Simulation summary

compound; space group; method; vibrational entropy (50 K) [J/(mol K)]; vibrational entropy (100 K) [J/(mol K)]; vibrational entropy (200 K) [J/(mol K)]; vibrational entropy (298 K) [J/(mol K)]; vibrational entropy (600 K) [J/(mol K)]; vibrational entropy (1000 K) [J/(mol K)]; experiment
B2NiTa; Pnma; DFT (r2SCAN); 3.2; 16.0; 44.8; 70.0; 128.0; 176.0; -
alpha-MnAs; P63/mmc; DFT (r2SCAN); 5.8; 21.6; 48.6; 67.0; 100.8; 126.0; standard entropy = 77.1 J/(mol K) (hexagonal, 298 K)
Ag2CuInS4; I-4; DFT (r2SCAN); 51.2; 116.0; 218.4; 289.6; 424.0; 524.0; -
NiAs-type ScTe; P63/mmc; r2SCAN+rVV10; 8.4; 26.4; 54.4; 73.0; 107.0; 132.4; -
AsO4P; Pnma; r2SCAN+rVV10; 8.4; 28.2; 67.8; 102.6; 183.0; 252.6; -
BaMn(PO4)2; C2/m; r2SCAN+U; 17; 53; 132; 202; 362; 502; -
GeSiTi; Cmcm; DFT (r2SCAN); 3.3; 16.5; 48.6; 73.8; 122.7; 160.2; -
B2BaNaO6Sc; R-3; DFT (r2SCAN); 21; 64; 148; 217; 366; 494; -
CaS4Y2; Pnma; DFT (r2SCAN); 15.4; 60.2; 146.3; 207.9; 324.8; 413.0; -
AgAl2CuTe4; I-4; r2SCAN+rVV10; 56.0; 132.0; 240.8; 313.6; 448.8; 549.6; -
α-zinc metaphosphate (ZnP2O6); -; DFT (r2SCAN); 8.1; 33.3; 90.0; 140.4; 257.4; 360.9; -
lutetium arsenate (LuAsO4); I41/amd; DFT (r2SCAN); 7.2; 30.0; 78.6; 118.2; 205.2; 276.6; -